Simulation summary

Formula & Symmetry & Method & Distance to the next valence band [eV] \\
\hline
Al3 Ca1 Lu1 O7 & P2_1 & r2SCAN meta-GGA & 0.00 \\
BaIn$_2$As$_2$ & P2/m & r2SCAN+rVV10 & 0.19 \\
C$_{13}$H$_{10}$N$_2$O$_3$ & P$\bar{1}$ & r2SCAN+rVV10 & 0.27 \\
thulium(III) sulfide (Tm$_2$S$_3$) & R$\bar{3}$c & r2SCAN meta-GGA & 0.00 \\